Tl₂Se₃(PF₆)₂ in P1 by HSE06 with spin-orbit coupling -> HSE06+SOC band gap 2.42 eV, HSE06 spin-splitting energy ΔE at the VBM 245 meV, proportion of spin along one axis at the top of the valence band (HSE06 functional) 100 %, CB-edge spin splitting Δ_c from HSE06 10 meV, HSE06 Rashba coefficient α_R at the CBM 0.33 eV Å